formula & symmetry & theory & result \\
\hline
Ti$_{2}$Ge$_{3}$Si & #20 & phonons alone in r2SCAN, at 300 K & electron mean free path at room temperature 11.1 nm; phonon-limited electrical resistivity at room temperature 13.93 μΩ-cm \\
Zr$_{5}$Ge$_{2}$Te$_{4}$ & #166 & phonons alone in PBEsol, at 300 K & electron mean free path at room temperature 3.7 nm \\
TaHfN & #129 & the Boltzmann equation for a metal (on r2SCAN's electron-phonon coupling, with PBEsol's spin-orbit correction) & electron mean free path at room temperature 5.1 nm; phonon-limited electrical resistivity at room temperature 29.37 μΩ-cm; r2SCAN square-wire resistivity ρ (w = 8 nm, T = 300 K, any SOC correction included) 44.1 μΩ-cm; electron Drude lifetime τ$_{D}$ at room temperature from r2SCAN, with spin–orbit correction if any 7.2 fs; ρ$_{max}$/ρ$_{min}$ over directions (r2SCAN, SOC-corrected where applicable) 1.27; ρ$_{ph}$(300 K) along the best-conducting direction (r2SCAN, SOC-corrected where applicable) 27.28 μΩ-cm \\
Al$_{4}$NiSr & #63 & phonons alone in PBEsol, at 300 K & electron mean free path at room temperature 9.6 nm \\